DFT results

| formula | space group | theory | remark | result |
|---|---|---|---|---|
| Cu₄PtAl₅ | P4/mmm, No. 123 | HSE06 hybrid DFT | - | unit cell volume 136.4 Å³; number of formula units Z 1 |
| wurtzite-stannite Cu₂MnSiSe₄ | - | r2SCAN+rVV10 | - | unit cell volume 342.2 Å³; number of formula units Z 2; volume per atom 21.39 Å³ |
| inverse perovskite Sr₃SnO | - | AM05 | - | cell volume 134.2 Å³; number of atoms in the cell 5 |
| K₄(Se₂)(SeH)₂ | C2/m, No. 12 | r2SCAN+rVV10 | - | unit cell volume 559.2 Å³; number of formula units Z 2 |
| La2MgSb4 | I-4m2 | r2SCAN meta-GGA | - | unit cell volume (14 atoms) 434.8 Å³; volume per atom 31.06 Å³ |
| Co₂MnFe₃O₈ | R3̄m, No. 166 | PBE+U | - | unit cell volume (hexagonal axes, Z = 3) 464.1 Å³ |
| SrLaMgFeO₅ | P4mm, No. 99 | HSE06 hybrid DFT | - | volume of the unit cell (9 atoms) 118.9 Å³ |
| Ga₈N₅P₃ | P3m1, No. 156 | BEEF-vdW | - | cell volume V (16 atoms) 240.5 Å³; volume per atom 15.03 Å³ |
| Sn₂SiGe₃ | P3m1, No. 156 | PET-MAD-S 1.6 (machine-learned potential) | - | unit-cell volume 158.3 Å³; number of formula units Z 1; volume per atom 26.38 Å³ |
| LiCaHgAl | F4̄3m, No. 216 | SevenNet-l3i5 (machine-learned potential) | - | unit-cell volume (16 atoms) 338.6 Å³; volume per atom 21.16 Å³ |
| Co₃RuAl₂ | Cm, No. 8 | HISS | doubtful: the cell isn't fully relaxed | unit cell volume 157.0 Å³; number of formula units Z 2 |
| KPt2 | Fd-3m | r2SCAN meta-GGA | - | cell volume V 465.1 Å³; number of atoms in the cell 24 |
| Ca2Ag3Ga | R-3m | BEEF-vdW | - | unit cell volume (hexagonal axes) 413.5 Å³; number of atoms in the cell 18 |
| Li3NbSe2Te2 | Cmm2 | r2SCAN meta-GGA | doubtful: two programs disagree under PBEsol | volume of the unit cell (Z = 2) 535.1 Å³ |
| Sr₂MnOsO₆ | C2/c, No. 15 | r2SCAN meta-GGA | - | volume of the conventional unit cell (Z = 4) 483.6 Å³ |
| NiMn₄N₅ | I4/m, No. 87 | r2SCAN meta-GGA | - | cell volume V (Z = 2) 180.8 Å³ |
| ordered TiS₁.₂₅Te₀.₇₅ | P3m1, No. 156 | r2SCAN+D3(BJ) | - | conventional cell volume (12 atoms) 267.4 Å³ |
| B2 cobalt monoaluminide | - | GGA-PBE | - | unit-cell volume 23.33 Å³; number of atoms in the cell 2 |
| Li₇Sc₂U₂N₈ | I4/mmm, No. 139 | r2SCAN meta-GGA | - | conventional cell volume (Z = 2) 513.4 Å³; volume per atom 13.51 Å³ |
| calcium indium oxide (CaIn₂O₄) | Fd3̄m, No. 227 | BEEF-vdW | - | cell volume 837.2 Å³; number of formula units Z 8 |
| Y3Cu4Sn2Si2 | Immm | r2SCAN meta-GGA | - | volume of the unit cell 409.6 Å³; number of atoms in the cell 22; volume per atom 18.62 Å³ |
| Sc₂AlGaSiO₈ | Cm, No. 8 | MACE-MPA-0 (machine-learned potential) | - | volume of the conventional unit cell 278.7 Å³; number of formula units Z 2 |
| HfZr₃CN₃ | Amm2, No. 38 | PET-MAD-S 1.6 (machine-learned potential) | - | unit cell volume (16 atoms) 196.1 Å³ |
| MgCd₂SnO₄ | Imm2, No. 44 | r2SCAN+rVV10 | - | cell volume V 256.0 Å³; number of formula units Z 2 |